DFT results

formula	space group	theory	hull distance [meV/atom]	energy of cohesion [eV per atom]	electronic density of states at the Fermi level N(EF) [per eV per atom]	bare Sommerfeld coefficient [mJ/(mol K²)]	mass density [g cm⁻³]	spin-orbit-corrected formation energy per atom [eV per atom]
Ca5In2Sn	I4/mcm	r2SCAN	55	2.86	0.64	12.08	3.51	-0.558